Computed values

compound & symmetry & system & functional & median phonon mean free path for heat conduction [nm] & median phonon group velocity (heat-carrying modes) [km/s] & median lifetime of heat-carrying phonons [ps] \\
\hline
Ba$_6$Te$_3$Se$_2$S & C2/m, No. 12 & at 600 K & r2SCAN+rVV10 & 17 & 1.6 & 9.1 \\
RbGa3(SeO3)2F6 & P63mc & at 300 K & DFT-r2SCAN & 4.5 & 1.8 & 2.6 \\
type-II clathrate germanium & - & at 600 K & DFT-r2SCAN & 310 & 2.9 & 93 \\
yttrium fluoride & Cmcm, No. 63 & at 300 K & DFT-r2SCAN & 10 & 3.1 & 3.0 \\
InBS$_2$ & R$\bar{3}$m, No. 166 & at 300 K & DFT-r2SCAN & 2.2 & 1.5 & 1.4 \\
SmNaTe$_2$ & R$\bar{3}$m, No. 166 & at 300 K & r2SCAN+rVV10 & 17 & 1.4 & 12 \\
Al$_4$ZnAs$_4$Se & R3m, No. 160 & at 300 K & DFT-r2SCAN & 110 & 2.7 & 42 \\
IrInBiO$_6$ & P$\bar{3}$1c, No. 163 & at 300 K & DFT-r2SCAN & 5.7 & 1.9 & 4.0 \\
Nb$_2$TiZnO$_8$ & P2, No. 3 & at 300 K & DFT-r2SCAN & 13 & 3.1 & 3.8 \\
Ni4B3 & Pnma & at 300 K & DFT-r2SCAN & 34 & 3.5 & 8.9 \\
lithium peroxide & P$\bar{6}$2m, No. 189 & at 300 K & DFT-r2SCAN & 7.9 & 6.6 & 1.4 \\
ZnGeP2 & P-4m2 & at 300 K & DFT-r2SCAN & 490 & 3.1 & 140 \\